| Formula | Functional | Remark | Vibrational entropy at 300 K [k_B per atom] | Zero point energy E$_{ZP}$ [meV per atom] |
|---|---|---|---|---|
| amorphous antimony-tellurium-selenium (8 at.% Sb, 82 at.% Te and 10 at.% Se) | r2SCAN+rVV10 | a learned potential made the glass | 6.18 | 16.5 |
| amorphous Al$_{35.1}$Si$_{8.8}$O$_{28.1}$N$_{28.1}$ | r2SCAN+rVV10 | a learned potential made the glass | 1.46 | 96.6 |
| amorphous Hf$_{27.7}$Si$_{10.8}$O$_{30.8}$N$_{30.8}$ | r2SCAN+rVV10 | a learned potential made the glass | 2.21 | 79.0 |
| tungsten-zirconium-tantalum glass (60 at.% W, 26 at.% Zr and 14 at.% Ta) | r2SCAN | a learned potential made the glass | 4.65 | 25.0 |
| amorphous Hf$_{16.5}$Si$_{14.9}$Ta$_{1.7}$O$_{66.9}$ | r2SCAN+rVV10 | a learned potential made the glass | 2.13 | 84.1 |
| amorphous Hf$_{25.9}$Zn$_{11.1}$O$_{63}$ | r2SCAN+rVV10 | a learned potential made the glass | 2.56 | 64.8 |
| amorphous Zr$_{20}$Bi$_{6.5}$Ti$_{5.5}$Hf$_{2.4}$O$_{65.6}$ | r2SCAN+rVV10 | a learned potential made the glass | 2.45 | 65.6 |
| amorphous (Zr$_{0.83}$Si$_{0.17}$)O$_2$ | r2SCAN+rVV10 | a learned potential made the glass | 2.16 | 74.1 |
| amorphous (Zr$_{0.89}$Ti$_{0.11}$)O$_2$ | r2SCAN+rVV10 | a learned potential made the glass | 2.21 | 69.1 |
| amorphous Si87Ca13 oxide | r2SCAN+rVV10 | a learned potential made the glass | 1.80 | 100 |
| tungsten-zirconium glass (52 at.% W and 48 at.% Zr) | r2SCAN | a learned potential made the glass | 4.65 | 25.1 |
| amorphous arsenic-tellurium-selenium (25 at.% As, 49 at.% Te and 26 at.% Se) | r2SCAN+rVV10 | a learned potential made the glass | 5.66 | 20.8 |
| amorphous In$_{35.8}$Hf$_{3.5}$O$_{60.7}$ | r2SCAN+rVV10 | a learned potential made the glass | 2.71 | 60.0 |
| amorphous germanium-arsenic-selenium-sulfur (29 at.% Ge, 22 at.% As, 27 at.% Se and 22 at.% S) | r2SCAN+rVV10 | a learned potential made the glass | 4.34 | 32.7 |
| amorphous In47Zn27W16Ga10 oxide | r2SCAN+rVV10 | a learned potential made the glass | 2.68 | 64.1 |
| amorphous B$_{29}$Ca$_{17}$O$_{41}$N$_{13}$ | r2SCAN+rVV10 | a learned potential made the glass | 1.82 | 108 |